First-principles data

r2SCAN+SOC run on rhombohedral HfS2 (hafnium disulphide) (R-3m, #166) finished: spin-splitting energy ΔE (VB) = 0.00 meV, valence-band spin-splitting strength αv = 0.00 eV Å, spin splitting of the conduction band = 0.00 meV, coefficient α of the linear-in-k spin splitting in the conduction band = 0.00 eV Å
r2SCAN+SOC run on monoclinic C19H13N5O2 (Cc, #9) finished: spin-splitting energy ΔE (VB) = 0.00 meV, spin splitting of the conduction band = 0.00 meV